1. Ge3S4Te2 (P3m1), lattice parameters set to Sn3S4Te2 values: r2SCAN+rVV10 (remark: without LO-TO splitting) highest optical phonon frequency at Γ 319 cm^-1